First-principles data

## tetragonal Au3 Cr1 Ni4 (I4/mmm, no. 139)
DFT-PBEsol results
formation enthalpy: 0.1 eV/atom

## orthorhombic Co2 Mo1 Nb1 Si2 (Pmn2<sub>1</sub>, no. 31)
AM05 results
remark: doubtful: it includes the strain energy of another functional's geometry
formation enthalpy: -0.7 eV/atom

## triclinic C<sub>4</sub>H<sub>7</sub>O<sub>4</sub>N<sub>7</sub> (P-1, no. 2)
r2SCAN+rVV10 results
formation enthalpy: -0.1 eV/atom

## orthorhombic Cs1 Gd1 S3 Zn1 (Cmcm, no. 63)
r2SCAN+rVV10 results
formation enthalpy: -1.8 eV/atom

## orthorhombic Hg1 Pb1 Se3 Sn1 (Imm2, no. 44)
SevenNet-0 (machine-learned potential) results
formation enthalpy: -0.3 eV/atom

## orthorhombic YScCmSbO<sub>7</sub> (Imma, no. 74)
DFT (r2SCAN) results
formation enthalpy: -3.2 eV/atom

## rhombohedral Bi1 K2 O9 Si3 (R3, no. 146)
DFT (r2SCAN) results
formation enthalpy: -2.5 eV/atom

## BaYGa2 (P4/mmm)
DFT (r2SCAN) results
formation enthalpy: -0.5 eV/atom